| Crystal | Space group | System | Method | Highest power factor over relaxation time (300 K) [×10¹⁰ W/(m K² s)] | Highest power factor over relaxation time (600 K) [×10¹⁰ W/(m K² s)] | Highest power factor over relaxation time (900 K) [×10¹⁰ W/(m K² s)] |
|---|---|---|---|---|---|---|
| barium orthothiophosphate | P-3m1 | electron transport | r²SCAN + SOC | 3.5 | 9.6 | 15 |
| spinel ZnGa2O4 | Fd-3m | electrons | HSE06 + SOC | 2.2 | 6.0 | 11 |